Computed values

- CaAu5Al2 in Immm: r²SCAN 400–700 nm absorption cross section per volume of a sphere in water in the small-particle limit 21 μm²/μm³, 700–1350 nm absorption cross section per volume of a sphere in water in the small-particle limit 2.8 μm²/μm³
- Al₂(CN₂)₃ in R-3c, nitrogen-on-aluminum antisite: r2SCAN with HSE06 band edges zero-phonon energy for electron capture at a centre of charge 0 2.15 eV, lattice reorganization energy λ (e⁻ capture, initial q = 0) 2.17 eV, mean phonon energy ħω for electron capture at q = 0 59 meV, classical barrier for electron capture by multiphonon emission at a center of charge 0 0.00 eV
- Zr₅Si₃ on a Si (110) substrate, with F segregated at the interface: r2SCAN with HSE06 band edges (remark: this method failed its lab check) electron injection barrier 0.58 eV, hole injection barrier 0.54 eV
- Ba₃Mn₂O₈(01-12) in R-3m, O-terminated, with Ba beneath: r2SCAN+U μ_loc (topmost Mn atoms) 1.52 μB